DFT results

We ran r2SCAN meta-GGA on LaAs2P (space group Pm, monoclinic) and found that its rms displacement of La along the a axis at 298 K is 0.075 Å, its rms vibrational amplitude of La in the b direction at 298 K is 0.075 Å, its rms vibrational amplitude of lanthanum in the c direction at 298 K is 0.084 Å, its rms displacement of As along the a axis at 298 K is 0.101 Å, its rms vibrational amplitude of As in the b direction at 298 K is 0.098 Å and its rms vibrational amplitude of arsenic in the c direction at 298 K is 0.090 Å.

When Ca2PdCu3P4 (space group P-4m2, tetragonal) is calculated with r2SCAN meta-GGA, the Fermi-level DOS projected onto Ca 3d orbitals (per eV per Ca atom) is 0.18, the Fermi-level DOS projected onto Pd 4d orbitals (per eV per Pd atom) is 0.46, the Fermi-level DOS projected onto Cu 3d orbitals (per eV per Cu atom) is 0.19 and the Fermi-level DOS projected onto P 3p orbitals (per eV per P atom) is 0.48.

We ran r2SCAN with HSE06 band edges on a vanadium self-interstitial in pucherite (bismuth vanadium tetraoxide) (Δμ at the growth limit of lowest defect ΔHf) (remark: further charges may be stable) and found that its defect formation energy at the valence band maximum (q = +5) is -10.05 eV, its defect formation energy at the valence band maximum (q = +4) is -8.49 eV, its defect formation energy at the valence band maximum (q = +3) is -6.44 eV and its defect formation energy at the valence band maximum (q = +2) is -3.87 eV.

We ran r2SCAN meta-GGA on Mg3AuN (space group Pm-3m, cubic) and found that its number of 5d electrons per gold atom in filled states is 9.8, its DOS-weighted average of E − EF over occupied Au 5d states is -4.92 eV, its number of 2p electrons per nitrogen atom in filled states is 5.0 and its DOS-weighted average of E − EF over occupied N 2p states is -3.66 eV.